Q: What does HSE06, on the structure from r²SCAN, of the electrons alone, at long wavelengths give for LiC2O2 (I4/m)?
A: The birefringence Δn calculated with HSE06 is 0.346 and the index of refraction calculated with HSE06 is 1.540.

Task: estimate the HSE06, on the structure from r²SCAN, of the electrons alone, at long wavelengths result for TiMoB2O8 (I-4m2, #119).
Answer: birefringence Δn calculated with HSE06 0.016 and index of refraction calculated with HSE06 2.463